Computed values

| formula | space group | functional | result |
|---|---|---|---|
| Y₆Ni₆AlGa₂ | Immm, No. 71 | DFT-PBEsol | unit-cell volume 538.0 Å³; number of atoms in the cell 30 |
| CoCu₃ | Pm-3m, No. 221 | SevenNet-0 (machine-learned potential) | volume of the conventional unit cell 47.06 Å³; number of formula units Z 1 |
| HfRuRhIn | F-43m, No. 216 | DFT-r2SCAN | volume of the conventional unit cell (16 atoms) 264.2 Å³ |
| YAg₂BiS₄ | P2/m, No. 10 | DFT-r2SCAN | conventional cell volume (Z = 1) 175.0 Å³ |
| AgIrF₆ | R-3, No. 148 | DFT-r2SCAN | unit cell volume (hexagonal axes) 348.2 Å³; number of atoms in the cell 24 |
| GeSi₃C₃Sn | Cm, No. 8 | DFT (LDA) | volume of the unit cell 213.9 Å³; number of atoms in the cell 16 |
| NaO₃I | P2₁3, No. 198 | MACE-MPA-0 (machine-learned potential) | cell volume V 332.7 Å³; number of formula units Z 4; volume per atom 16.64 Å³ |
| Tl₄PbTe₃ | I4/mcm, No. 140 | DFT (LDA) | unit cell volume (Z = 4) 971.9 Å³ |